Simulation summary

- wurtzite boron nitride: DFT-PBE cell volume 23.87 Å³, number of atoms in the cell 4
- Mn3FeSe5 (space group Cm): DFT-r2SCAN volume of the unit cell 413.3 Å³, number of atoms in the cell 18
- rock-salt cesium hydride (space group Fm-3m): r2SCAN+rVV10 volume of the conventional unit cell 248.4 Å³, number of formula units Z 4, volume per atom 31.05 Å³
- Au4Al (space group Cmmm): DFT-r2SCAN cell volume (10 atoms) 181.0 Å³, volume per atom 18.10 Å³
- Lu3ScO6 (space group R-3): DFT-r2SCAN cell volume V (hexagonal axes, 60 atoms) 809.6 Å³, volume per atom 13.49 Å³
- WV3N4 (space group Cmm2): PET-OMat-S (machine-learned potential) conventional cell volume (Z = 2) 144.9 Å³
- PbSiO4 (space group I-4): DFT-r2SCAN conventional cell volume (Z = 2) 215.1 Å³
- Ga3BP4 (space group R3m): DFT-PBEsol unit cell volume (hexagonal axes, 24 atoms) 429.8 Å³
- Ca3Au (space group Pnma): DFT-PBE unit-cell volume (16 atoms) 522.0 Å³, volume per atom 32.62 Å³
- NbOsP (space group F-43m): DFT-PBEsol conventional cell volume (12 atoms) 198.8 Å³
- InGa2Al2Sb5 (space group Cm): revTPSS conventional cell volume (20 atoms) 603.8 Å³, volume per atom 30.19 Å³
- Cd2Al2Te5 (space group Imm2): DFT-r2SCAN unit-cell volume (18 atoms) 612.7 Å³
- WNb2CN2 (space group Amm2): DFT-PBEsol unit-cell volume 126.7 Å³, number of formula units Z 2
- Pb3HgS4 (space group P-43m): DFT-r2SCAN volume of the unit cell (Z = 1) 266.2 Å³
- CoPtNi (space group P2/m): EAM (force field) volume of the unit cell 72.21 Å³, number of formula units Z 2
- Nb4Al (space group Fmmm): PET-OMat-S (machine-learned potential) volume of the conventional unit cell 356.4 Å³, number of formula units Z 4, volume per atom 17.82 Å³
- Rb2BaC4 (space group P-3m1): DFT-r2SCAN unit cell volume (7 atoms) 187.2 Å³
- Na2CdCl4 (space group Pbam): DFT-r2SCAN cell volume V (Z = 2) 329.7 Å³, volume per atom 23.55 Å³
- AgCu2In (space group F-43m): DFT-PBE unit-cell volume (Z = 4) 255.6 Å³
- Li2AgUSe4 (space group P2/m): DFT-r2SCAN conventional cell volume 176.6 Å³, number of formula units Z 1
- hafnium tin carbide MAX phase: optB88-vdW volume of the unit cell (Z = 2) 139.7 Å³
- Zr3Pt2NiSi3 (space group P3m1): PET-OMat-S (machine-learned potential) cell volume V (9 atoms) 164.1 Å³
- K2TaNbO6 (space group P4mm): DFT-PBE unit cell volume 132.3 Å³, number of formula units Z 1
- elpasolite cesium sodium lanthanum bromide: r2SCAN+rVV10 unit-cell volume (Z = 4) 1507 Å³
- YCoTiI7 (space group C2/m): r2SCAN+U+rVV10 unit cell volume (Z = 4) 1432 Å³
- K2CdSiSe4 (space group I-42m): PET-OMAD-S (machine-learned potential) unit cell volume 502.7 Å³, number of atoms in the cell 16
- HfTi2PdNi3P4 (space group Pm): DFT-HSE06 unit cell volume 154.7 Å³, number of formula units Z 1
- HfZr6Rh2 (space group C2/m): DFT-r2SCAN volume of the unit cell 366.1 Å³, number of atoms in the cell 18
- RbSr2O6I (space group R-3): SevenNet-l3i5 (machine-learned potential) volume of the conventional unit cell (hexagonal axes, Z = 3) 517.5 Å³, volume per atom 17.25 Å³
- ordered Mg0.5Cd0.5Pd (space group Fm-3m): DFT-PBEsol unit cell volume 257.2 Å³, number of atoms in the cell 16
- CsLiTaNbO6 (space group R3m): DFT-PBEsol unit cell volume (hexagonal axes) 402.0 Å³, number of formula units Z 3
- CuCo(PO4)2 (space group P2_1/m): DFT-r2SCAN unit cell volume 284.2 Å³, number of formula units Z 2, volume per atom 11.84 Å³